Computed values

When AlN (P63mc) at ambient pressure is measured, the shear modulus is 130.8 GPa and the C12 is 149 GPa. When AlN (hexagonal, P63mc) at ambient pressure is measured, the C11 is 390 GPa (single crystal, extracted by fitting measured SAW data, surface acoustic wave velocities). When AlN (wurtzite, P63mc) at ambient pressure is measured, the Young's modulus is 300 GPa (ceramic) and the C13 is 100 GPa (300 K). Within DFT-PBEsol, AlN (aluminum nitride) (P = 10 GPa) is found to have a polycrystalline shear modulus in the Voigt-Reuss-Hill approximation of 119.8 GPa, a Young's modulus (Voigt–Reuss–Hill average) of 308.0 GPa, a c$_{11}$ of 420.9 GPa, a c$_{12}$ of 179.0 GPa and a c$_{13}$ of 146.5 GPa.

Si$_{7}$C$_{3}$Ge$_{4}$ (space group No. 44) was studied in PET-OMAD-S (machine-learned potential), where its polycrystalline shear modulus in the Voigt-Reuss-Hill approximation equals 62.15 GPa, its Young's modulus (Voigt–Reuss–Hill average) equals 158.6 GPa, its ν (Hill average) equals 0.276 and its Vickers hardness H$_{V}$ from an empirical formula equals 9.384 GPa.

Within DFT-PBEsol, AlBAs$_{2}$ (space group No. 160) ((0001) biaxial strain, ε = +0.8%) is found to have a polycrystalline shear modulus in the Voigt-Reuss-Hill approximation of 58.50 GPa, a Young's modulus (Voigt–Reuss–Hill average) of 143.1 GPa, a c$_{11}$ of 157.9 GPa, a c$_{12}$ of 39.19 GPa and a c$_{13}$ of 42.30 GPa.

Within PET-OMat-S (machine-learned potential), TiWCN (space group P3) is found to have a polycrystalline shear modulus in the Voigt-Reuss-Hill approximation of 135.9 GPa, a Young's modulus (Voigt–Reuss–Hill average) of 345.8 GPa, a c$_{11}$ of 408.0 GPa, a c$_{12}$ of 201.0 GPa, a c$_{13}$ of 124.8 GPa and a c$_{33}$ of 569.7 GPa.